{"formula": "alpha-LiAlO2", "sg": "R-3m", "xc": "r2SCAN", "frequency of the strongest IR mode [1/cm]": 475, "maximum IR mode intensity [km/mol]": 1681, "total infrared absorption intensity [km/mol]": 2713, "highest LO frequency of the IR-active modes [1/cm]": 856}
{"formula": "BaAgP (barium silver phosphide)", "sg": "P63/mmc", "xc": "PBEsol, with HSE06's band energies", "relative contribution of acoustic phonons to the resistivity for conduction electrons, to the nearest 5 per cent [%]": 10, "electron momentum relaxation time [fs]": 28, "electron mobility μe along the most favorable axis, from full electron–phonon matrix elements [cm2/V·s]": 120, "absolute value of the Seebeck coefficient S at n = 10¹⁸ cm⁻³ (n-type, same model) [μV K⁻¹]": 470, "n-type density-of-states effective mass from HSE06 bands [mₑ]": 1.08, "basal-plane electron mobility (tetragonal, trigonal or hexagonal crystal) [cm2/V·s]": 120}
{"formula": "VSTe", "sg": "P3m1", "xc": "LDA", "magnetic moment [μB/atom]": 0.36}
{"formula": "CrPdAl2 intermetallic", "sg": "P4/mmm", "xc": "r2SCAN", "bare Drude plasma energy [eV]": 3.61, "position of the lowest plasmon resonance [eV]": 17.94, "solar absorptance at zero transmittance [%]": 51, "VLT (10 nm film) [%]": 28, "width of the photon-energy range with hyperbolic dispersion [eV]": 0.00, "average interband ε₂ between 800 and 2500 nm": 21}
{"formula": "Pr2CuSi2 (praseodymium copper silicide)", "sg": "C2/m", "case": "(001)-oriented surface", "xc": "r2SCAN", "workfunction [eV]": 2.73}
{"formula": "AlTe", "sg": "P63/mmc", "xc": "r²SCAN+rVV10", "DOS effective mass md* of the conduction band [mₑ]": 0.89, "effective density of states in the conduction band at room temperature [cm⁻³]": 2.1e+19, "E_CB2 − E_CB1 [eV]": 0.24, "hole effective mass [mₑ]": 0.42, "valence band DOS mass [mₑ]": 0.73, "hole effective density of states (Nv) at room temperature [cm⁻³]": 1.6e+19}
{"formula": "Ge(SO3)2", "sg": "P21/c", "case": "v_O defect, 4e site (0.28, 0.17, 0.97)", "xc": "r²SCAN with HSE06 band edges", "number of singly occupied orbitals in the +2 charge state": 0.00, "number of singly occupied orbitals in the +1 charge state": 1, "number of singly occupied orbitals in the 0 charge state": 0.00, "number of singly occupied orbitals in the -1 charge state": 1, "number of singly occupied orbitals in the -2 charge state": 0.00}
{"formula": "CaMg2Ti2O7 (calcium magnesium titanium oxide)", "sg": "Imm2", "xc": "r2SCAN", "magnitude of e²qQ/h at the Mg site [MHz]": 8.74, "highest-frequency Mg NQR line [MHz]": 2.37, "Vzz(Ti) [×10²¹ V/m²]": -3.22, "Ti quadrupolar asymmetry parameter ηQ": 0.96, "magnitude of e²qQ/h at the Ti site [MHz]": 19.2, "highest-frequency Ti NQR line [MHz]": 3.71}
{"formula": "Be2Si2As3P", "sg": "C2", "xc": "a thermal average over PBEsol's bands (fitted to HSE06's)", "conduction-band conductivity mass m*σ based on HSE06 band energies [mₑ]": 0.421}
{"formula": "Ba3Se2S", "sg": "P-3m1", "xc": "HSE06", "computed bandgap energy [eV]": 2.86}
{"formula": "Rb2KSbBr6", "sg": "P21/c", "xc": "r²SCAN+rVV10", "Rb 4p orbital occupancy per atom": 6.0, "band center ε_4p − E_VBM of occupied Rb states [eV]": -9.64, "K 3p orbital occupancy per atom": 6.0, "band center ε_3p − E_VBM of occupied K states [eV]": -12.46, "Sb 5s orbital occupancy per atom": 2.0, "band center ε_5s − E_VBM of occupied Sb states [eV]": -7.29}
{"formula": "indium oxyfluoride (InOF)", "sg": "Fddd", "case": "v_O (q = 0) defect, oxygen-rich environment", "xc": "r2SCAN", "defect formation energy without geometry optimisation [eV]": 4.57, "ΔM_tot [Bohr magnetons]": 0.0}
{"formula": "Ba8As5F", "sg": "I-4", "xc": "r²SCAN+rVV10", "energy separation ΔE to the next valence band [eV]": 0.00}
{"formula": "NaSrAlH2F4", "sg": "P321", "xc": "HSE06", "computed bandgap energy [eV]": 4.80}
{"formula": "SrZnGa", "sg": "Imm2", "xc": "r²SCAN+D3(BJ)+SOC", "average volume per atom [Å³ per atom]": 22.9}
{"formula": "PtBr2F2", "sg": "P21/c", "xc": "r²SCAN+rVV10", "formation energy [eV atom⁻¹]": -0.92}